1. rock-salt LaTe (space group Fm-3m): DFT (PBEsol) conventional cell volume 261.0 Å³, number of atoms in the cell 8, volume per atom 32.62 Å³
2. Cd5Se4Te (space group No. 160): Stillinger-Weber (force field) conventional cell volume (hexagonal axes) 865.8 Å³, number of formula units Z 3, volume per atom 28.86 Å³
3. 2H-SiC (space group P63mc): DFT-LDA conventional cell volume 40.83 Å³, number of atoms in the cell 4
4. L1₁-ordered PtCu: MS2 conventional cell volume (hexagonal axes, 6 atoms) 80.06 Å³
5. C20H13Br2N (space group No. 2): r2SCAN+D3(BJ) conventional cell volume 836.4 Å³, number of formula units Z 2
6. ordered In0.5Ga0.5P (space group No. 65): r2SCAN meta-GGA conventional cell volume 307.8 Å³, number of atoms in the cell 16, volume per atom 19.24 Å³
7. LaNi3Zn2 (space group Cmmm): r2SCAN+rVV10 conventional cell volume (12 atoms) 180.5 Å³, volume per atom 15.05 Å³
8. ordered AgAlTe0.5S1.5 (space group No. 5): r2SCAN+rVV10 conventional cell volume (16 atoms) 367.8 Å³, volume per atom 22.99 Å³